Computed values

* rhombohedral ZnInPS (R3m), In antisite on the Zn site (InZn), growth conditions giving the lowest defect formation energy: r2SCAN with HSE06 band edges formation energy E_f of the defect with charge +1 for a Fermi level at the top of the valence band -0.98 eV, formation energy E_f of the defect with charge -1 for a Fermi level at the top of the valence band 2.15 eV
* monoclinic Cu2HgSnSeS3 (Cm), Li-for-Hg substitution (LiHg), growth conditions giving the lowest defect formation energy: r2SCAN with HSE06 band edges formation energy E_f of the defect with charge 0 for a Fermi level at the top of the valence band 0.56 eV, formation energy E_f of the defect with charge -1 for a Fermi level at the top of the valence band 0.61 eV
* monoclinic Cu6Zn3Sn3Se4S8 (Cm), F-for-Se substitution (FSe), 2a site, fractional coordinates 0.22, 0, 0.42, growth limit where the defect forms most readily: r2SCAN with HSE06 band edges (remark: further charges may be stable) formation energy E_f of the defect with charge +1 for a Fermi level at the top of the valence band 0.65 eV, formation energy E_f of the defect with charge 0 for a Fermi level at the top of the valence band 1.41 eV, formation energy E_f of the defect with charge -1 for a Fermi level at the top of the valence band 2.03 eV
* hexagonal MgCN2 (P6_3/mmc), S-for-N substitution (SN), growth conditions giving the lowest defect formation energy: r2SCAN with HSE06 band edges formation energy E_f of the defect with charge +1 for a Fermi level at the top of the valence band 2.05 eV, formation energy E_f of the defect with charge 0 for a Fermi level at the top of the valence band 4.74 eV, formation energy E_f of the defect with charge -1 for a Fermi level at the top of the valence band 7.73 eV, formation energy E_f of the defect with charge -2 for a Fermi level at the top of the valence band 11.98 eV, formation energy E_f of the defect with charge -3 for a Fermi level at the top of the valence band 16.90 eV
* monoclinic Mg4ZnO5 (C2/m), Al-for-Mg substitution (AlMg), 4i, frac. coords. 0.2 0 0.8, growth conditions minimizing the defect's E_form: r2SCAN with HSE06 band edges formation energy E_f of the defect with charge +1 for a Fermi level at the top of the valence band -2.52 eV, formation energy E_f of the defect with charge 0 for a Fermi level at the top of the valence band 2.85 eV
* orthorhombic Sr2MgAs2 (Cmc2_1), Al-for-Mg substitution (AlMg), growth conditions giving the lowest defect formation energy: r2SCAN+rVV10 with HSE06 band edges formation energy E_f of the defect with charge +1 for a Fermi level at the top of the valence band -0.72 eV, formation energy E_f of the defect with charge 0 for a Fermi level at the top of the valence band 1.10 eV, formation energy E_f of the defect with charge -1 for a Fermi level at the top of the valence band 3.18 eV
* monoclinic Zn4O(AsO4)2 (P2_1/c), vacancy on the Zn sublattice (VZn), Wyckoff position 4e (0.29, 0.74, 0.96), at the chemical potential limit most favorable to the defect: r2SCAN with HSE06 band edges formation energy E_f of the defect with charge +3 for a Fermi level at the top of the valence band 2.41 eV, formation energy E_f of the defect with charge +2 for a Fermi level at the top of the valence band 2.86 eV, formation energy E_f of the defect with charge +1 for a Fermi level at the top of the valence band 4.26 eV, formation energy E_f of the defect with charge 0 for a Fermi level at the top of the valence band 4.17 eV, formation energy E_f of the defect with charge -1 for a Fermi level at the top of the valence band 5.03 eV, formation energy E_f of the defect with charge -2 for a Fermi level at the top of the valence band 6.68 eV
* monoclinic GaAlTe3 (Cc), N-for-Te substitution (NTe), 4a site, fractional coordinates 0.36, 0.42, 0.62, growth limit where the defect forms most readily: r2SCAN+rVV10 with HSE06 band edges formation energy E_f of the defect with charge 0 for a Fermi level at the top of the valence band 2.84 eV, formation energy E_f of the defect with charge -1 for a Fermi level at the top of the valence band 2.88 eV
* hexagonal MoS2 (P6_3/mmc), W-for-Mo substitution (WMo), growth conditions giving the lowest defect formation energy: r2SCAN+rVV10 with HSE06 band edges (remark: further charges may be stable; The perfect crystal gains by a distortion that a defect or a carrier set off in another calculation, so it is probably unstable at 0 K, and these numbers are for the undistorted form) formation energy E_f of the defect with charge 0 for a Fermi level at the top of the valence band 0.16 eV
* ternary skutterudite Rh2Ge3Se3 (R-3), H at an interstitial site (H_{i}), growth conditions giving the lowest defect formation energy: r2SCAN with HSE06 band edges formation energy E_f of the defect with charge +1 for a Fermi level at the top of the valence band 1.18 eV, formation energy E_f of the defect with charge -1 for a Fermi level at the top of the valence band 1.54 eV
* CH10AlFN2O6P2 (Cmcm), Mg on Al's site, in equilibrium with the phases into which the crystal would decompose: r2SCAN+rVV10 with HSE06 band edges (remark: further charges may be stable) formation energy E_f of the defect with charge 0 for a Fermi level at the top of the valence band 2.52 eV, formation energy E_f of the defect with charge -1 for a Fermi level at the top of the valence band 4.67 eV
* tetragonal HgP2 (P4_32_12), N-for-P substitution (NP), 8b site (0.02, 0.02, 0.63), under growth conditions most favorable to the defect: r2SCAN with HSE06 band edges formation energy E_f of the defect with charge 0 for a Fermi level at the top of the valence band 1.92 eV
* orthorhombic KNa2YSi6O15 (Imma), Mg-for-Na substitution (MgNa), growth conditions giving the lowest defect formation energy: r2SCAN with HSE06 band edges (remark: further charges may be stable) formation energy E_f of the defect with charge +1 for a Fermi level at the top of the valence band -4.08 eV, formation energy E_f of the defect with charge -1 for a Fermi level at the top of the valence band 9.10 eV
* tetragonal CaMg3SiN4 (I4_1/a), C-for-N substitution (CN), 16f position, fractional coordinates 0.05, 0.43, 0.7, synthesis conditions most favouring the defect: r2SCAN with HSE06 band edges formation energy E_f of the defect with charge +1 for a Fermi level at the top of the valence band 0.81 eV, formation energy E_f of the defect with charge 0 for a Fermi level at the top of the valence band 1.76 eV, formation energy E_f of the defect with charge -1 for a Fermi level at the top of the valence band 3.42 eV
* Y3BiO7 (P-1), interstitial H, in equilibrium with the phases into which the crystal would decompose: r2SCAN with HSE06 band edges (remark: further charges may be stable) formation energy E_f of the defect with charge -1 for a Fermi level at the top of the valence band 3.02 eV
* tetragonal InAlSb2 (I-42d), vacancy on the Sb sublattice (VSb), growth conditions giving the lowest defect formation energy: r2SCAN+rVV10 with HSE06 band edges (remark: further charges may be stable) formation energy E_f of the defect with charge +3 for a Fermi level at the top of the valence band 2.59 eV, formation energy E_f of the defect with charge +2 for a Fermi level at the top of the valence band 2.72 eV, formation energy E_f of the defect with charge +1 for a Fermi level at the top of the valence band 2.09 eV, formation energy E_f of the defect with charge 0 for a Fermi level at the top of the valence band 2.74 eV, formation energy E_f of the defect with charge -1 for a Fermi level at the top of the valence band 3.21 eV, formation energy E_f of the defect with charge -2 for a Fermi level at the top of the valence band 4.38 eV
* Na2MgSi5O12 (P2/c), Tb on Na's site, site 2f at 0.5 0.46 0.25, in the growth that favours it most: r2SCAN with HSE06 band edges (remark: further charges may be stable) formation energy E_f of the defect with charge +2 for a Fermi level at the top of the valence band -6.76 eV, formation energy E_f of the defect with charge +1 for a Fermi level at the top of the valence band -0.94 eV, formation energy E_f of the defect with charge 0 for a Fermi level at the top of the valence band 4.68 eV
* hexagonal Mo2SeS3 (P-6m2), vacancy on the Se sublattice (VSe), growth conditions giving the lowest defect formation energy: r2SCAN+rVV10 with HSE06 band edges formation energy E_f of the defect with charge 0 for a Fermi level at the top of the valence band 1.38 eV, formation energy E_f of the defect with charge -2 for a Fermi level at the top of the valence band 3.55 eV
* orthorhombic In12Ga4Ir2O15 (Pnn2), vacancy on the O sublattice (VO), growth environment most conducive to this defect, lattice site 4c (0.2, 0.56, 0.23): r2SCAN with HSE06 band edges (remark: By its imaginary polar vibration the perfect crystal would distort at 0 K, and these numbers are for the undistorted form) formation energy E_f of the defect with charge +2 for a Fermi level at the top of the valence band -1.97 eV, formation energy E_f of the defect with charge +1 for a Fermi level at the top of the valence band -0.41 eV, formation energy E_f of the defect with charge 0 for a Fermi level at the top of the valence band 0.94 eV, formation energy E_f of the defect with charge -1 for a Fermi level at the top of the valence band 3.52 eV, formation energy E_f of the defect with charge -2 for a Fermi level at the top of the valence band 6.21 eV
* B-type Sc2O3, Sc self-interstitial (Sc_{i}), growth conditions giving the lowest defect formation energy: r2SCAN with HSE06 band edges formation energy E_f of the defect with charge +3 for a Fermi level at the top of the valence band -8.97 eV, formation energy E_f of the defect with charge +2 for a Fermi level at the top of the valence band -5.17 eV, formation energy E_f of the defect with charge 0 for a Fermi level at the top of the valence band 4.20 eV
* stannite Cu2ZnSiTe4 (I-42m), P-for-Si substitution (PSi), growth conditions giving the lowest defect formation energy: r2SCAN+rVV10 with HSE06 band edges formation energy E_f of the defect with charge +1 for a Fermi level at the top of the valence band 1.38 eV, formation energy E_f of the defect with charge 0 for a Fermi level at the top of the valence band 1.77 eV, formation energy E_f of the defect with charge -1 for a Fermi level at the top of the valence band 2.58 eV
* orthorhombic CuBSe2 (Pna2_1), Pm-for-Cu substitution (PmCu), growth conditions giving the lowest defect formation energy: r2SCAN with HSE06 band edges formation energy E_f of the defect with charge +2 for a Fermi level at the top of the valence band 2.71 eV, formation energy E_f of the defect with charge +1 for a Fermi level at the top of the valence band 3.88 eV, formation energy E_f of the defect with charge 0 for a Fermi level at the top of the valence band 5.37 eV, formation energy E_f of the defect with charge -1 for a Fermi level at the top of the valence band 6.92 eV
* rhombohedral YAuS2 (R-3m), Y antisite on the Au site (YAu), growth conditions giving the lowest defect formation energy: r2SCAN+rVV10 with HSE06 band edges (remark: further charges may be stable) formation energy E_f of the defect with charge +2 for a Fermi level at the top of the valence band -0.07 eV, formation energy E_f of the defect with charge +1 for a Fermi level at the top of the valence band 1.29 eV, formation energy E_f of the defect with charge 0 for a Fermi level at the top of the valence band 2.80 eV
* orthorhombic ZnSeO3 (Pnma), Co-for-Zn substitution (CoZn), growth conditions giving the lowest defect formation energy: r2SCAN with HSE06 band edges formation energy E_f of the defect with charge +3 for a Fermi level at the top of the valence band -0.47 eV, formation energy E_f of the defect with charge 0 for a Fermi level at the top of the valence band 0.46 eV, formation energy E_f of the defect with charge -1 for a Fermi level at the top of the valence band 4.26 eV